{"compound": "LaAl4Am3O12", "space_group": "C2", "method": "r2SCAN meta-GGA", "magnitude of the Am spin magnetic moment with spin-orbit coupling [μB]": 5.31, "net spin moment with SOC [μB per formula unit]": 5.83}